Calculated properties

Calculations on ordered Hf<sub>0.8</sub>Zr<sub>0.2</sub>C (I4/m) with r2SCAN yield a n(Hf 5d) per atom summed over filled states of 2.8, a n(Zr 4d) per atom summed over filled states of 2.7, a n(C 2p) per atom summed over filled states of 3.3 and a barycentre of the filled part of the C 2p band referenced to the Fermi energy of -2.78 eV.